{"compound": "HgRb2F5", "space_group": "#123", "method": "GGA-PBEsol", "volume [Å³/atom]": 21}
{"compound": "Sn6In2Ca", "space_group": "#12", "method": "r²SCAN", "field gradient Vzz (Ca) [×10²¹ V/m²]": 0.72, "field gradient's asymmetry (Ca)": 0.09, "quadrupole coupling size (Ca) [MHz]": 0.710, "highest NQR line (Ca) [MHz]": 0.152, "field gradient Vzz (In) [×10²¹ V/m²]": -4.95, "field gradient's asymmetry (In)": 0.97}
{"compound": "Sc5GeTe4", "space_group": "#87", "method": "r²SCAN", "colour CIELAB (L*)": 65, "colour CIELAB (a*)": -2, "colour CIELAB (b*)": 1, "colour CIELAB (C*)": 2}
{"compound": "NiBa3N2O", "space_group": "#123", "method": "r²SCAN", "largest spin moment on one atom [μB]": 1.080}
{"compound": "ScGa3Zn2O8", "space_group": "#166", "method": "SevenNet-0 (machine-learned potential)", "elastic constant C44 [GPa]": 53.69, "Poisson's ratio (Hill average)": 0.326, "longitudinal speed of sound in a polycrystal [km/s]": 6.606, "transverse speed of sound in a polycrystal [km/s]": 3.358, "elastic Debye temperature [K]": 501.0}
{"compound": "Ba3Ga2Se6", "space_group": "C2/c", "method": "r2SCAN+rVV10", "remark": "without LO-TO splitting", "highest zone-center phonon frequency [cm-1]": 272}
{"compound": "Zn2Mg3Te5", "space_group": "#119", "method": "r²SCAN", "static dielectric constant": 9}
{"compound": "wurtzite-stannite Cu2ZnGeS4", "space_group": "Pmn21", "method": "HSE06+SOC", "undoped Seebeck coefficient (a, 900 K) [μV/K]": -420, "undoped Seebeck coefficient (b, 900 K) [μV/K]": -661, "undoped Seebeck coefficient (c, 900 K) [μV/K]": -666}
{"compound": "CsMgPO4·6H2O", "space_group": "F-43m", "method": "r²SCAN", "field gradient Vzz (P) [×10²¹ V/m²]": 0.00}
{"compound": "Rh3Fe2Y2B4", "space_group": "#69", "method": "r²SCAN", "net magnetic moment [μB/atom]": 0.0}
{"compound": "Sn2CuBaS4", "space_group": "#63", "method": "r²SCAN", "states at the Fermi level per eV per atom of its element (Ba 5d)": 0.13, "states at the Fermi level per eV per atom of its element (Cu 3d)": 0.16, "states at the Fermi level per eV per atom of its element (Sn 5s)": 0.31, "states at the Fermi level per eV per atom of its element (Sn 5p)": 0.072, "states at the Fermi level per eV per atom of its element (S 3p)": 0.26}
{"compound": "SrMg2AuGa", "space_group": "I4mm", "method": "r²SCAN", "volume [Å³/atom]": 24}
{"compound": "CaCuBi", "space_group": "P63/mmc", "method": "r2SCAN+rVV10", "remark": "has imaginary modes; may be too low, without LO-TO splitting", "highest phonon frequency [cm-1]": 217}
{"compound": "Zn2Mg3Ba", "space_group": "#12", "method": "r²SCAN", "colour CIELAB (L*)": 85, "colour CIELAB (a*)": 1, "colour CIELAB (b*)": 0.00, "colour CIELAB (C*)": 1}
{"compound": "BeScAlTiO6", "space_group": "Pna21", "method": "Boltzmann equation in r2SCAN", "share of the lattice thermal conductivity that is tunnelling between modes at 300 K by the Boltzmann equation in r2SCAN [%]": 39.48, "ratio of the best direction's lattice thermal conductivity to the worst's at 300 K by the Boltzmann equation in r2SCAN": 1.79, "lattice thermal conductivity in its worst direction at 300 K by the Boltzmann equation in r2SCAN [W/(m K)]": 1.81, "mean width of the phonons, as a share of their frequency, at 300 K by the Boltzmann equation in r2SCAN [%]": 2.64, "mean lattice thermal conductivity in r2SCAN at 300 K [W/(m K)]": 2.4}
{"compound": "Sr3AsP", "space_group": "P21/c", "method": "r2SCAN+rVV10", "hole mass (along b) [m_e]": 1.2, "hole mass (at 2° from c) [m_e]": 1.6, "hole mass (at 2° from the normal to the bc plane) [m_e]": 22}
{"compound": "AgRhMg2", "space_group": "#123", "method": "r²SCAN", "remark": "metallic, and in good metals electrons carry most of the heat", "bulk over shear modulus": 2.11, "longitudinal sound speed [km/s]": 4.74, "transverse sound speed [km/s]": 2.55, "mean sound speed [km/s]": 2.85, "Debye temperature [K]": 335, "minimum lattice thermal conductivity [W/(m K)]": 0.85}
{"compound": "SnTiScC", "space_group": "#186", "method": "r²SCAN", "reflectance (450 nm) [%]": 46, "reflectance (550 nm) [%]": 51, "reflectance (633 nm) [%]": 54, "reflectance (650 nm) [%]": 54}
{"compound": "Zr2Ti2SbAs", "space_group": "I4mm", "method": "r²SCAN", "unscreened plasma energy of free electrons [eV]": 3.30, "least unscreened plasma energy over polarisations [eV]": 1.93, "lowest plasmon [eV]": 18.02, "sunlight absorbed by an opaque piece [%]": 45, "daylight through a 10 nm film [%]": 26, "width of hyperbolic range [eV]": 0.00}
{"compound": "IrNi2", "space_group": "#164", "method": "r²SCAN", "mean Bader basin volume (Ni) [Å³]": 10.8, "mean Bader basin volume (Ir) [Å³]": 14.9}
{"compound": "B8 magnesium telluride", "system": "shear strain of +4.5% between the [1-100] and [11-20] directions", "method": "DFT-LDA", "lowest optical phonon at the zone centre (negative if imaginary) [cm⁻¹]": 95.07, "mean electronic relative permittivity": 9.123, "long-wavelength refractive index (mean over directions)": 3.021}
{"compound": "AlY2La", "space_group": "#123", "method": "r²SCAN", "electrons per atom (filled shells, Al 3p)": 2.3, "band centre from the Fermi level (filled shells, Al 3p) [eV]": -1.83}
{"compound": "AgBa4P", "space_group": "#123", "method": "r²SCAN", "permittivity at 633 nm (ε1)": 4.0, "permittivity at 633 nm (ε2)": 3.8}
{"compound": "Ga2Ag4Mg", "space_group": "#139", "method": "r²SCAN", "states at the Fermi level [per eV per atom]": 0.24}